Calculated properties

Pt$_4$Ni$_2$Si$_3$ [Amm2]
functional: PBE
cell volume: 245.4 Å³
number of atoms in the cell: 18
volume per atom: 13.64 Å³